With r2SCAN with HSE06 band edges, we obtain for interstitial Cu in ZrO2 (Pca21) (remark: further charges may be stable) a zero phonon line (electron capture at charge +2) of 3.47 eV, a relaxation energy (electron capture at charge +2) of 1.12 eV, an emission peak if radiative (electron capture at charge +2) of 2.35 eV and an emission width at 300 K (electron capture at charge +2) of 0.69 eV.